Simulation summary

Mg2Si2As3P (C2), Al on Si's site by a hydrogen-like model (on r2SCAN's band mass) (remark: a hydrogen-like estimate) -> acceptor CTL w.r.t. VBM 0.04 eV, distance of the deepest charge transition level from the closer band edge 0.04 eV
tetragonal yttrium oxide fluoride, point defect Ba<sub>Y</sub> by r2SCAN, against HSE06's band edges -> acceptor CTL w.r.t. VBM 1.40 eV, distance of the deepest charge transition level from the closer band edge 1.40 eV, peak emission energy E<sub>em</sub> of the defect 3.63 eV, classical capture barrier 2.05 eV
GaZn<sub>3</sub>RbS<sub>5</sub> (C2/c, no. 15), point defect P<sub>S</sub> by r2SCAN, against HSE06's band edges -> acceptor CTL w.r.t. VBM 1.31 eV, distance of the deepest charge transition level from the closer band edge 1.31 eV, classical capture barrier 1.96 eV
GaAgTeS (Cc, no. 9), point defect Li<sub>Ga</sub> by r2SCAN+rVV10, against HSE06's band edges -> acceptor CTL w.r.t. VBM 0.06 eV, distance of the deepest charge transition level from the closer band edge 0.79 eV